DFT results

crystal & space group & method & result \\
\hline
Ba6RhSn2 & P21/c & DFT-r2SCAN & cell volume V (18 atoms) 811.1 Å³ \\
As3O4F & P1 & r²SCAN+rVV10 & cell volume V 127.8 Å³; number of formula units Z 1 \\
Mg$_{2}$ScAu & F-43m & DFT-HSE06 & cell volume V (Z = 4) 308.5 Å³ \\
MgPbS$_{2}$ & R-3m & DFT-r2SCAN & cell volume V (hexagonal axes, Z = 3) 264.5 Å³ \\
MgMn$_{3}$GeSe$_{2}$ & P4/nmm & DFT-r2SCAN & cell volume V 311.9 Å³; number of formula units Z 2 \\
Ag3PO3 & R3c & MACE-MPA-0 (machine-learned potential) & cell volume V (hexagonal axes) 589.7 Å³; number of atoms in the cell 42; volume per atom 14.04 Å³ \\
Lu3Ni & Pnma & DFT-PBE & cell volume V (Z = 4) 384.3 Å³ \\
Ta2Ni3 & I4/mmm & DFT-r2SCAN & cell volume V 135.1 Å³; number of formula units Z 2; volume per atom 13.51 Å³ \\